Computed values

formula & symmetry & functional & result \\
\hline
orthorhombic Rh6Al5Si & #71 & r2SCAN & formation energy relative to the convex hull 45 meV atom⁻¹; cohesive energy 5.67 eV atom⁻¹; density of states at the Fermi level 0.33 per eV per atom; bare electronic specific heat coefficient γ 9.4 mJ/(mol K²); calculated density 8.23 g/cm^3 \\
hexagonal Y3SnN2 & #194 & r2SCAN & formation energy relative to the convex hull 51 meV atom⁻¹; cohesive energy 5.74 eV atom⁻¹; density of states at the Fermi level 0.20 per eV per atom; bare electronic specific heat coefficient γ 2.76 mJ/(mol K²); calculated density 6.13 g/cm^3; formation energy with SOC -1.540 eV atom⁻¹ \\
Hg3Se2S & Cmc21 & r²SCAN+rVV10 & formation energy relative to the convex hull 35 meV atom⁻¹; cohesive energy 2.00 eV atom⁻¹; density of states at the Fermi level 0.005 per eV per atom; bare electronic specific heat coefficient γ 0.072 mJ/(mol K²); calculated density 7.87 g/cm^3; formation energy with SOC -0.227 eV atom⁻¹ \\
hexagonal Hf3NiZn2Al3 & #189 & r2SCAN & formation energy relative to the convex hull 0.0 meV atom⁻¹; cohesive energy 4.70 eV atom⁻¹; density of states at the Fermi level 0.31 per eV per atom; bare electronic specific heat coefficient γ 6.66 mJ/(mol K²); calculated density 9.14 g/cm^3; formation energy with SOC -0.535 eV atom⁻¹ \\
monoclinic La8Mg3Co2 & #12 & r2SCAN & formation energy relative to the convex hull 90 meV atom⁻¹; cohesive energy 3.54 eV atom⁻¹; density of states at the Fermi level 0.84 per eV per atom; bare electronic specific heat coefficient γ 25.7 mJ/(mol K²); calculated density 5.61 g/cm^3 \\
tetragonal YAgGa6 & #123 & r2SCAN & formation energy relative to the convex hull 56 meV atom⁻¹; cohesive energy 3.25 eV atom⁻¹; density of states at the Fermi level 0.17 per eV per atom; bare electronic specific heat coefficient γ 3.20 mJ/(mol K²); calculated density 6.68 g/cm^3 \\
tetragonal Nb2NiIr & #123 & r2SCAN & formation energy relative to the convex hull 79 meV atom⁻¹; cohesive energy 6.54 eV atom⁻¹; density of states at the Fermi level 0.76 per eV per atom; bare electronic specific heat coefficient γ 7.20 mJ/(mol K²); calculated density 12.11 g/cm^3; formation energy with SOC -0.385 eV atom⁻¹ \\
orthorhombic VRuPd & #36 & r2SCAN & formation energy relative to the convex hull 78 meV atom⁻¹; cohesive energy 5.24 eV atom⁻¹; density of states at the Fermi level 0.66 per eV per atom; bare electronic specific heat coefficient γ 4.71 mJ/(mol K²); calculated density 10.3 g/cm^3 \\
tetragonal Y3Pd2Ag & #123 & r2SCAN & formation energy relative to the convex hull 24 meV atom⁻¹; cohesive energy 4.60 eV atom⁻¹; density of states at the Fermi level 0.62 per eV per atom; bare electronic specific heat coefficient γ 8.76 mJ/(mol K²); calculated density 7.32 g/cm^3 \\
MoRh2Cu & I4/mmm & r2SCAN & formation energy relative to the convex hull 54 meV atom⁻¹; cohesive energy 5.24 eV atom⁻¹; density of states at the Fermi level 0.51 per eV per atom; bare electronic specific heat coefficient γ 4.80 mJ/(mol K²); calculated density 11.15 g/cm^3 \\
tetragonal Mg5Ag4Ga & #123 & r2SCAN & formation energy relative to the convex hull 10 meV atom⁻¹; cohesive energy 2.48 eV atom⁻¹; density of states at the Fermi level 0.29 per eV per atom; bare electronic specific heat coefficient γ 6.9 mJ/(mol K²); calculated density 5.70 g/cm^3 \\
YScAl & P-62m & r2SCAN & formation energy relative to the convex hull 21 meV atom⁻¹; cohesive energy 4.25 eV atom⁻¹; density of states at the Fermi level 0.75 per eV per atom; bare electronic specific heat coefficient γ 5.28 mJ/(mol K²); calculated density 3.56 g/cm^3 \\